Calculated properties

LaY3Cu2 (P4/mmm) by r2SCAN → DOS at the Fermi level 0.95 per eV per atom
Fe4Zn3 (I4/mmm) by r2SCAN → DOS at the Fermi level 0.55 per eV per atom
GaSc2CaO (P4/mmm) by r2SCAN → DOS at the Fermi level 0.45 per eV per atom
InCa8N4 (I4/m) by r2SCAN → DOS at the Fermi level 0.21 per eV per atom
Ba3PAt2 (C2/m) by r²SCAN+rVV10 → DOS at the Fermi level 0.49 per eV per atom
Zr6N (P-31m) by r2SCAN → DOS at the Fermi level 0.84 per eV per atom
Al2In2La3 (C2/m) by r2SCAN → DOS at the Fermi level 0.70 per eV per atom
Pd8CaBaB2 (P6/mmm) by r2SCAN → DOS at the Fermi level 0.31 per eV per atom